Computed values

At the r²SCAN level, potassium bismuth fluoride (KBi4F13) (space group No. 82) shows an electron band mass of 2.10 m0. At the r2SCAN+rVV10 level, NbI3 (space group C2/m) shows an electron band mass of 9.10 m0.